First-principles data

* TiSi2C2Sn in P3m1: rSCAN magnetic moment 0.42 μB/formula unit
* Al₂MgLa₂ in Cmmm: DFT-r2SCAN total magnetic moment 0.22 μB per formula unit
* Ag7BiC32N24 in Cm: r2SCAN+D4 net magnetic moment per formula unit 0.00 μB
* Hf2Co3Al in P63/mmc: DFT-r2SCAN magnetic moment 0.00 μB per formula unit
* Lu₃Tl₂AsSe₄ in R3̄m: r2SCAN+rVV10 net magnetic moment 0.00 μB per formula unit
* IrRh₂Ni₂ in C2/m: r2SCAN+rVV10 (remark: the magnetic order is undecided) net moment 0.96 μB/formula unit
* MgSbF₅ in P2₁/c: r2SCAN+rVV10 magnetic moment 0.00 μB per formula unit
* Co₅NbO₈ in R3̄m: PBE+U net moment 2.00 μB per formula unit
* Cu2ZnGa in Fm-3m: DFT-PBEsol total magnetic moment 0.00 μB per formula unit
* C40 TaSi₂: DFT-r2SCAN total spin moment 0.00 μB per formula unit
* Pd₅Mn₂As in Pbam: DFT-r2SCAN net magnetic moment per formula unit 0.00 μB
* Sn2TaO6 in P2/c: r2SCAN+rVV10 net moment 0.00 μB per formula unit
* Mo₂Hf₂C₃ in C2/m: DFT-r2SCAN magnetic moment 0.00 μB/formula unit
* Ir₂TaScSb₂ in I4̄2d: DFT-r2SCAN net moment 0.00 μB per formula unit
* awaruite (FeNi₃): DFT-PBE magnetic moment per formula unit 4.85 μB
* HfCl₂ in P6₃/mmc: r2SCAN+D4 total spin moment 0.00 μB per formula unit
* Sn₇NiGe₁₆O₄₈ in C2: DFT-r2SCAN magnetic moment per formula unit 0.00 μB
* Zr₂EuPbO₆ in Imm2: DFT-r2SCAN net moment 7.0 μB/formula unit
* HfFeBC in P4/nmm: DFT-r2SCAN magnetic moment 0.00 μB/formula unit
* KMgVO4 in Pnma: DFT-r2SCAN net moment 0.00 μB per formula unit
* ScInSe3 in R3m: r2SCAN+rVV10 net magnetic moment 0.00 μB/formula unit
* Ru₂BiTiO₆ in R3: PW91 (remark: another spin order may be lower) net magnetic moment 0.99 μB per formula unit
* Ta₂YC₃ in P3̄m1: DFT-r2SCAN net magnetic moment 0.00 μB per formula unit
* BiSnCdAuSr₂ in P3m1: r2SCAN+rVV10 net moment per formula unit 0.00 μB